We ran GFN1-xTB (tight binding) on GaInN₂ (space group Cm, No. 8) and found that its unit cell volume (32 atoms) is 478.4 Å³ and its volume per atom is 14.95 Å³.
When KFe₂Co₂As₄ (space group P2/m, No. 10) is calculated with DFT (r2SCAN), the unit cell volume (Z = 1) is 205.0 Å³.
We ran DFT (r2SCAN) on MgTa₂C₃ (space group C2/m, No. 12) and found that its unit cell volume is 270.0 Å³ and its number of formula units Z is 4.
We ran MACE-MPA-0 (machine-learned potential) on CaMg2Cu2 (space group P-1) and found that its unit cell volume (Z = 1) is 109.0 Å³.
When MgB (space group R3̄m, No. 166) is calculated with rev-vdW-DF2, the unit cell volume (hexagonal axes) is 153.3 Å³, the number of formula units Z is 6 and the volume per atom is 12.78 Å³.
We ran DFT (r2SCAN) on SrCa₂O₃ (space group P3̄m1, No. 164) and found that its unit cell volume (6 atoms) is 89.10 Å³.
We ran DFT-PBE on Ag₂Pb (space group P6/mmm, No. 191) and found that its unit cell volume (Z = 1) is 67.49 Å³.
We ran DFT-PBEsol on diamond-cubic Ge and found that its unit cell volume (8 atoms) is 182.9 Å³ and its volume per atom is 22.86 Å³.
When NaNCO (space group Cm, No. 8) is calculated with rVV10, the unit cell volume (Z = 8) is 440.2 Å³.
When Gd2PtB10 (space group Pbam) is calculated with PBE+U, the unit cell volume (26 atoms) is 273.0 Å³.
When CdZn2O3 (space group Cmc21) is calculated with HSE06+D3, the unit cell volume is 309.6 Å³ and the number of formula units Z is 4.
We ran DFT-PBEsol on Pb₃C₂Ge (space group P3m1, No. 156) and found that its unit cell volume is 262.5 Å³, its number of atoms in the cell is 12 and its volume per atom is 21.88 Å³.